Calculated properties

Crystal  Symmetry  System  Theory  Remark  Result
Cu₂MoBr₆  No. 148  -  rVV10  doubtful  wavenumber of the lowest-lying optical phonon at the Brillouin zone centre (negative if imaginary) 40.64 1/cm
YCuCoP2  I-4m2  -  PET-OMat-S (machine-learned potential)  -  wavenumber of the lowest-lying optical phonon at the Brillouin zone centre (negative if imaginary) 125.2 1/cm
LaBiO2Te  I4mm  -  DFT (PBEsol)  -  wavenumber of the lowest-lying optical phonon at the Brillouin zone centre (negative if imaginary) 54.21 1/cm
Ta₂VSi₆  No. 21  -  PET-OMat-S (machine-learned potential)  -  wavenumber of the lowest-lying optical phonon at the Brillouin zone centre (negative if imaginary) 119.4 1/cm
NbCrCo  Imma  at 6 GPa  DFT (PBEsol)  -  wavenumber of the lowest-lying optical phonon at the Brillouin zone centre (negative if imaginary) 126.9 1/cm
SrCa₄Mg  No. 123  -  hybrid DFT (HSE06)  -  wavenumber of the lowest-lying optical phonon at the Brillouin zone centre (negative if imaginary) 59.48 1/cm
BaPt4Cd  F-43m  -1% biaxial strain in the (001) plane  PET-MAD-S 1.6 (machine-learned potential)  -  wavenumber of the lowest-lying optical phonon at the Brillouin zone centre (negative if imaginary) 61.16 1/cm
SrPd₂Si₂  No. 129  -  PET-MAD-S 1.6 (machine-learned potential)  -  wavenumber of the lowest-lying optical phonon at the Brillouin zone centre (negative if imaginary) 65.81 1/cm
BaMg2SeS2  Immm  +3% uniaxial strain along [001], other dimensions held  DFT (PBEsol)  -  wavenumber of the lowest-lying optical phonon at the Brillouin zone centre (negative if imaginary) 45.21 1/cm; relative permittivity εr (electronic contribution, averaged over directions) 5.511; polarization-averaged long-wavelength refractive index 2.348
Pb₄SnS₄Se  No. 166  (0001)-plane biaxial strain: -1%  DFT (PBEsol)  -  wavenumber of the lowest-lying optical phonon at the Brillouin zone centre (negative if imaginary) 33.90 1/cm
ZrNiAgAl  No. 164  -  hybrid DFT (HSE06)  -  wavenumber of the lowest-lying optical phonon at the Brillouin zone centre (negative if imaginary) 98.86 1/cm
GaAlB₂P₄  No. 38  -  DFT (PBEsol)  -  wavenumber of the lowest-lying optical phonon at the Brillouin zone centre (negative if imaginary) 101.1 1/cm
La4Pt  P2/m  -  DFT (r2SCAN)  -  wavenumber of the lowest-lying optical phonon at the Brillouin zone centre (negative if imaginary) 34.53 1/cm
ZrTiNSe  No. 187  -  MACE-MPA-0 (machine-learned potential)  -  wavenumber of the lowest-lying optical phonon at the Brillouin zone centre (negative if imaginary) 82.85 1/cm
PbZnS₂  No. 166  -  DFT (PBEsol)  -  wavenumber of the lowest-lying optical phonon at the Brillouin zone centre (negative if imaginary) 21.81 1/cm
zinc metasilicate (ZnSiO₃)  No. 30  -  SevenNet-l3i5+D3(BJ) (machine-learned potential)  -  wavenumber of the lowest-lying optical phonon at the Brillouin zone centre (negative if imaginary) 114.4 1/cm